Simulation summary

S₂Se₂Te₂W₃ (space group P3m1), under biaxial strain of -3% in the (0001) plane by MACE-MPA-0+D3(BJ) (machine-learned potential) => strain-induced change in total energy 23.68 meV/atom, half-trace of the in-plane stress tensor (compression negative) -6.346 GPa
Br₂Cl₄NpTl₂ (space group C2/m) by r2SCAN+U => Br 4p PDOS per atom integrated over occupied states 5.3, Br 4p-band center vs. VBM (occupied states) -1.21 eV, Cl 3p PDOS per atom integrated over occupied states 5.3, Cl 3p-band center vs. VBM (occupied states) -1.90 eV